Q: What does r2SCAN give for the (311) surface of HfNi4Pd (F-43m)?
A: The surface energy is 2.40 J/m2.

Q: What does r2SCAN give for a (11-1)-oriented α-zinc pyrovanadate surface (O-terminated, with O and ZnO beneath)?
A: The surface energy is 0.58 J/m2.

Task: estimate the r2SCAN result for a (01-12)-oriented ilmenite cadmium metastannate surface (O-terminated, with O and Cd beneath).
Answer: surface energy 1.22 J/m2

Q: What does r2SCAN give for a (112)-oriented titanium diantimonide surface (I4/mcm)?
A: The surface energy is 0.84 J/m2.

Task: estimate the r2SCAN result for a (13-41)-oriented Lu3YC3 surface (R3c) (remark: may be polar).
Answer: surface energy 1.63 J/m2

Q: What does r2SCAN give for a (111)-oriented PrNiGe3 surface (Cmmm) (NM calculation)?
A: The surface energy is 1.15 J/m2.

Task: estimate the r2SCAN result for a (21-31)-oriented Ac3Pt5 surface (P-62m).
Answer: surface energy 1.05 J/m2

Q: What does PBEsol give for a (11-20)-oriented Ba2NiZn surface (R3m) (film 8.7 angstroms in thickness)?
A: The surface energy is 0.55 J/m2.

Q: What does r2SCAN give for a (10-3)-oriented Ba3BiO6 surface (P2_1/c)?
A: The surface energy is 0.35 J/m2.

Q: What does r2SCAN give for the (001) surface of MgTeO4 (P21/c)?
A: The surface energy is 1.16 J/m2.

Task: estimate the GAM result for a (110)-oriented V2Pt surface (I4/mmm) (film 9.3 angstroms in thickness) (remark: doubtful: it includes the strain energy of another functional's geometry).
Answer: surface energy 2.80 J/m2

Task: estimate the r²SCAN+rVV10 result for a (011)-oriented Cs4Ba3Bi(CO3)4SeF3 surface (Pmm2) (remark: may be polar).
Answer: surface energy 0.48 J/m2

Task: estimate the r2SCAN result for a (110)-oriented lithium orthoplumbate surface (Cmcm) (Li-terminated, with 2 Li beneath).
Answer: surface energy 0.52 J/m2

Q: What does SevenNet-l3i5 (machine-learned potential) give for the (110) surface of CoPt2Ni (P4/mmm) (7.5 Å film)?
A: The surface energy is 2.13 J/m2.

Task: estimate the r2SCAN result for a (110)-oriented Pt2GaGe3 surface (Pn-3m).
Answer: surface energy 0.97 J/m2

Q: What does r2SCAN give for a (010)-oriented LaSi3N5 surface (P2_12_12_1) (La-terminated, with N, Si and N beneath)?
A: The surface energy is 2.45 J/m2.

Task: estimate the r2SCAN result for a (2-1-13)-oriented Fe8Si surface (R-3).
Answer: surface energy 2.44 J/m2

Q: What does r2SCAN give for a (01-12)-oriented Sc2ZrN2Se surface (P-3m1)?
A: The surface energy is 0.98 J/m2.

Q: What does r²SCAN+rVV10 give for a (100)-oriented TiNi3Al4 surface (I4/mmm) (film 9.7 angstroms in thickness) (remark: doubtful: it includes the strain energy of another functional's geometry)?
A: The surface energy is 2.07 J/m2.

Task: estimate the r²SCAN+D4 result for the (01-1) face of (C16H17ONSe)(C16H17O2N) (P1).
Answer: surface energy 0.10 J/m2

Q: What does r2SCAN give for a (11-1)-oriented Bi4ZnO9 surface (P2/c)?
A: The surface energy is 0.48 J/m2.

Q: What does r2SCAN give for a (111)-oriented ScNi4S2 surface (P4_2/mnm) (NM calculation)?
A: The surface energy is 1.05 J/m2.

Q: What does r2SCAN give for a (411)-oriented Pd8Si surface (I4/mmm)?
A: The surface energy is 1.48 J/m2.

Task: estimate the r2SCAN result for a (02-21)-oriented TiGe23N32 surface (R-3m).
Answer: surface energy 2.50 J/m2